According to GGA-PBEsol, Sr2YbNbO6 (P2_1/c) has a calculated band gap of 0.00 eV. At the r2SCAN+U and HSE06 level, Li3MnO4 (Pmn21) (remark: signs depend on the cell's orientation) shows a piezoelectric stress coefficient (e15) of 0.21 C/m², a piezoelectric stress coefficient (e24) of 0.20 C/m², a piezoelectric stress coefficient (e31) of 0.40 C/m², a piezoelectric stress coefficient (e32) of 0.36 C/m² and a piezoelectric stress coefficient (e33) of -0.80 C/m². According to r2SCAN+rVV10, FrBaNbS4 (P2_1/m) has an energy above hull of 0.0 meV/atom, a density of 4.29 g/cm³ and a formation energy with spin-orbit coupling of -1.688 eV/atom. At the r²SCAN level, Rh2S3 (R-3c) (absolute temperature 300 K) shows a lattice thermal conductivity (a) of 25 W/(m K), a lattice thermal conductivity (b) of 25 W/(m K) and a lattice thermal conductivity (c) of 28 W/(m K). According to r²SCAN, Ca2AgNiN2 (Pmmm) has a wavelength (dip in reflectance) of 520 nm and a reflectance (dip in reflectance) of 26 %. At the r²SCAN level, Ag2ZnTiS3Te (Cm) (remark: without LO-TO splitting) shows a highest zone-center phonon of 402 cm⁻¹. At the r2SCAN+rVV10 level, C14H10CoN6O4 (Cc) shows a mean spins with what they induce (Co) of 3 μB. According to HSE, Al2Si2O5(OH)4 (Cc) has a calculated band gap of 7.17 eV. According to r²SCAN, YZr2Pt9 (P4/mmm) has an absorption of a small sphere in water (400 to 700 nm) of 6.8 μm²/μm³ and an absorption of a small sphere in water (700 to 1350 nm) of 1.9 μm²/μm³. According to r²SCAN, WIr2 (Pnma) has an elastic constant (C11) of 614 GPa, an elastic constant (C12) of 234 GPa, an elastic constant (C13) of 230 GPa, an elastic constant (C22) of 720 GPa, an elastic constant (C23) of 220 GPa and an elastic constant (C33) of 630 GPa. At the r2SCANh+SOC level, Mg3Zn4O7 (R3m) shows a calculated smallest direct gap of 2.638 eV. At the r²SCAN level, Zr3Co8Cu (R3m) shows a formation energy of -0.17 eV per atom.